compound, symmetry, method, remark, alloy formation enthalpy from the C2/m parent compounds Sr3N2 and Sr3P2 [meV per atom]
Sr9P5N, Cm, PET-OMat-S (machine-learned potential), doubtful: the cell and its end members may not have kept one structure, 40.19